Simulation summary

At the DFT (r2SCAN) level, La2Pd2O5 [P42/m, tetragonal] shows a magnetic moment of 0.00 μB per formula unit.
At the r2SCAN+U+rVV10 level, MgNiO2 [R-3m, rhombohedral] shows a magnetic moment per formula unit of 0.00 μB.
According to r2SCAN+rVV10, NaCl-type erbium monoantimonide (remark: 4f moments left out) has a net moment of 0.00 μB/formula unit.
According to DFT (PBE), CoAg4 [P-1, triclinic] has a net magnetic moment of 0.00 μB/formula unit.
At the r2SCAN+U level, CoZrSbO6 [P42nm, tetragonal] shows a magnetic moment of 0.00 μB/formula unit.
According to hybrid DFT (HSE06), RbPdF3 [R-3m, rhombohedral] has a magnetic moment of 2.0 μB per formula unit.
According to DFT (PBEsol), CrFePt2 [I-4m2, tetragonal] has a total magnetic moment of 0.50 μB/formula unit.
According to r2SCAN+U+rVV10, cupric sulfate [Pban, orthorhombic] has a total spin moment of 0.00 μB per formula unit.
According to DFT (r2SCAN), Rb2GeTeO6 [Fm-3m] has a net moment per formula unit of 0.00 μB.
According to vdW-DF2, Co2NiCu2 [R-3m, rhombohedral] (remark: other calculations of this phase find no net moment) has a net moment of 3.85 μB/formula unit.
According to DFT (r2SCAN), Rb2Li2HgCdS4 [P-4m2, tetragonal] has a magnetic moment of 0.00 μB per formula unit.
According to hybrid DFT (HSE06), Dy2CuAu [Fm-3m, cubic] (remark: another spin order may be lower) has a net magnetic moment of 9.96 μB/formula unit.
According to DFT (r2SCAN), LaAuMn2 [R3m] (remark: not the ground state) has a net moment of 7.67 μB/formula unit.
At the DFT (PBEsol) level, TiNbCo4 [F-43m, cubic] shows a magnetic moment of 0.99 μB/formula unit.
According to r2SCANh, LiCaBi [Pnma, orthorhombic] has a net magnetic moment of 0.00 μB/formula unit.
At the LAK level, VNbO4 [Cmmm, orthorhombic] (remark: other calculations of this phase find no net moment) shows a magnetic moment of 2.00 μB per formula unit.